| Compound | Symmetry | Method | Result |
|---|---|---|---|
| Hf2MoGa2 | P4/mbm | PET-OMAD-S (machine-learned potential) | cell volume (10 atoms) 172.7 Å³ |
| PbRu(PO4)2 | C2/m | DFT (r2SCAN) | cell volume (Z = 2) 312.5 Å³; volume per atom 13.02 Å³ |
| BaNbO3F | Cmc21 | DFT (r2SCAN) | cell volume (24 atoms) 364.3 Å³ |
| Mn8O13F3 | P1 | r²SCAN+U | cell volume 235.0 Å³; number of atoms in the cell 24; volume per atom 9.790 Å³ |
| MgSc2GeO6 | R-3 | PET-OMat-S (machine-learned potential) | cell volume (hexagonal axes) 331.0 Å³; number of atoms in the cell 30 |
| SrScCuTe3 | Cmcm | DFT (r2SCAN) | cell volume (24 atoms) 673.3 Å³; volume per atom 28.05 Å³ |
| Zr2CrRe2B6 | C2/c | DFT-PBE | cell volume 487.5 Å³; number of formula units Z 4 |
| Au8In2SnPbSb4 | Cmmm | hybrid DFT (HSE06) | cell volume (32 atoms) 749.8 Å³ |
| Ge(SeO3)2 | P21/c | hybrid DFT (HSE06) | cell volume (18 atoms) 258.3 Å³ |
| SnHg2Zn3Se6 | C2 | DFT (r2SCAN) | cell volume (24 atoms) 521.5 Å³ |
| ScCoNi2B2 | Cccm | vdW-DF-cx | cell volume 244.3 Å³; number of formula units Z 4 |
| lanthanum scandium oxide | P21/m | r²SCAN+rVV10 | cell volume 156.9 Å³; number of atoms in the cell 10 |